First-principles data

HSE06 hybrid DFT run on BiF3 (Pnma) finished: calculated bandgap energy = 6.6 eV
the study of a defect (r2SCAN+rVV10, against HSE06's band edges) run on LiBaIn2I5 (Cmc2_1), H_i finished: ΔH_f of the defect at E_F = E_VBM + E_g/2 in its most favorable growth limit = 1.69 eV, defect formation energy of interstitial hydrogen in the +1 charge state for E_F at the top of the valence band = 0.43 eV
DFT (PBEsol) run on Ti3Mn (Pm-3n) finished: volumetric mass density = 5.55 g/cm3, total density of states (TDOS) at E_F = 1.89 per eV per atom
r2SCAN+rVV10 run on CuMg2GaS4 (Pmn2_1) finished: volumetric mass density = 3.15 g/cm3, E_hull (compound itself excluded from the hull) = 51 meV per atom, cohesive energy (E_coh) = 4.04 eV atom⁻¹
DFT (PBEsol) run on MgAgAs (F-43m) finished: lowest zone-center optical phonon frequency (negative if imaginary) = 138.2 cm-1
DFT-LDA run on GeTiO3, sheet finished: calculated bandgap energy = 1.6 eV
r2SCAN meta-GGA run on Ba6B14O27 (C2) finished: ε_s = 6
learned potential, on a structure that it relaxed and DFT didn't run on PdAsSe (P213), (100) surface finished: oxygen adatom adsorption energy E_ad predicted by an ML potential on its own relaxed structure = 1.52 eV, MLIP adsorption energy of OOH (MLIP-relaxed structure) = 3.76 eV, adsorption energy difference E_ads(O) − E_ads(OOH) from MLIP relaxations = -2.24 eV
r2SCAN meta-GGA run on LuNi2B (P6222) finished: E_form = -0.6 eV atom⁻¹
HSE06@PBE run on In3Ga4AlSe8 (P3m1) finished: calculated bandgap energy = 1.3 eV
r2SCAN, of the electrons alone, at long wavelengths run on Ba(BF4)2 (I4/m) finished: linear birefringence = 0.002, n = 1.306
DFT (PBE) run on Nb2Mn3Ir5 (P4/m) finished: magnetic moment per atom = 0.0 μ_B/atom
r2SCAN+rVV10 run on BaSr2Br6 (P-31m) finished: magnetic moment per atom = 0.0 μ_B/atom
r2SCAN+rVV10 run on Mn(CN2)2 (P-3m1) finished: E_form = 0.3 eV atom⁻¹
DFT-LDA run on NbSiAs (P4/nmm), 4 GPa finished: D(E) averaged from about 0.2 eV below to about 0.2 eV above E_F = 0.191 states/eV per atom
r2SCAN meta-GGA run on Mn2Ni3P3 (I4/mmm) finished: largest atomic magnetic moment = 3.42 Bohr magnetons, net magnetization = 0.00 T, absolute spin polarisation at the Fermi level = 12 %, energy gain of the FM state over the most stable alternative spin configuration = -172 meV per magnetic atom
DFT (PBE) run on TaAs (I4_1md), in the unit cell of TaP finished: calculated bandgap energy = 0.0 eV
HSE06 hybrid DFT run on BiGaO3 (Cm) finished: calculated smallest direct gap = 3.93 eV
r2SCAN meta-GGA run on NaLiBe2As2 (P4/nmm) finished: volumetric mass density = 3.46 g/cm3, E_hull (compound itself excluded from the hull) = 18 meV per atom, cohesive energy (E_coh) = 3.20 eV atom⁻¹
r2SCAN meta-GGA run on KScTe2 (R-3m) (remark: without LO-TO splitting) finished: ω_max(Γ) = 239 cm-1
r2SCAN meta-GGA run on Re2N (P6_3/mmc) finished: mean atomic volume = 11 Å^3/atom
r2SCAN+rVV10 run on MnScSb2O6 (P-1) finished: volumetric mass density = 4.74 g/cm3, E_hull (compound itself excluded from the hull) = 70 meV per atom, cohesive energy (E_coh) = 5.22 eV atom⁻¹
r2SCAN+rVV10 run on AgTe3 (Im-3m) finished: magnetic moment per atom = 0.0 μ_B/atom
r2SCAN meta-GGA run on Au2Ga2Sn (I4/mmm) finished: magnetic moment per atom = 0.0 μ_B/atom
r2SCAN+U fit to orders, mean field run on tetragonal BiCoO3, transition: Néel finished: T_N^MF (total-energy mapping) = 550 K
DFT (PBE) run on rock salt BaTe finished: calculated smallest direct gap = 2.01 eV
r2SCAN+rVV10 run on EuLuO2(OH)2 (P2_1/m) finished: E_form = -2.7 eV atom⁻¹
r2SCAN+rVV10 run on BaLa3SnSe3 (Pm-3m) finished: calculated bandgap energy = 0.0 eV
rigid-ion Morse (force field) run on Sr2ZrTiO6 (P4/mmm) finished: compression modulus = 174 GPa
r2SCAN+rVV10 run on Nb9Se (Cmcm) finished: mean atomic volume = 18 Å^3/atom
DFT (PBE) run on RaCaSn (Pnma) finished: magnetic moment per atom = 0.0 μ_B/atom
r2SCAN+D3(BJ) run on Ge5SiAsP5 (Cm), isolated sheet, N = 3 layers finished: cleavage energy = 0.4 J/m^2